Computed values

At the GGA-PBEsol level, Cr1 Ge2 in I4/mmm shows a total spin moment per formula unit of 0.00 μB. At the r2SCAN meta-GGA level, Cu2 In1 Mg6 in P$\bar{6}$2m shows a net moment per formula unit of 0.00 μB. According to r²SCAN+U, MnInO2(BO3) in P-1 (remark: the magnetic order is undecided) has a magnetic moment per formula unit of 3.00 μB. At the r2SCAN meta-GGA level, C2 Ni1 Th1 in Amm2 shows a total spin moment of 0.00 μB per formula unit. At the r²SCAN+D4 level, Hf1 Po4 Te1 in Cmcm shows a magnetic moment of 0.00 μB/formula unit. At the GGA-PBEsol level, VMnIr2 in P4/mmm (remark: doubtful; other calculations of this phase find no net moment) shows a total spin moment of 1.56 μB/formula unit. According to GGA-PBE, B1 Ir1 Lu1 Ni1 in C2 has a magnetic moment per formula unit of 0.00 μB. At the r2SCAN meta-GGA level, Nd1 Os3 Si3 Th1 in P4/nmm (remark: 4f moments left out) shows a net magnetic moment of 0.00 μB/formula unit. According to GGA-PBE, Ca1 Pb3 in Pm$\bar{3}$m has a total spin moment of 0.00 μB per formula unit. At the r²SCAN+U level, Mn2 O6 Te1 in R3 shows a total magnetic moment per formula unit of 0.00 μB. According to r2SCAN meta-GGA, Cu1 Na1 S4 Y2 in R3m has a total spin moment of 0.00 μB per formula unit. According to r2SCAN meta-GGA, At4 Ra1 Sr1 in Pm has a net moment of 0.00 μB/formula unit. At the r2SCAN meta-GGA level, Hf1 O5 Y2 in C2/c shows a magnetic moment of 0.00 μB/formula unit. At the r2SCAN meta-GGA level, PbO2 in P-3m1 shows a magnetic moment of 0.00 μB per formula unit. At the r2SCAN meta-GGA level, Ca16 Cu31 O64 Sm1 in P$\bar{1}$ (remark: 4f moments left out) shows a net moment per formula unit of 0.00 μB. At the GGA-PBEsol level, Cs1 Er1 Te2 in R$\bar{3}$m (remark: not the ground state) shows a magnetic moment per formula unit of 2.80 μB.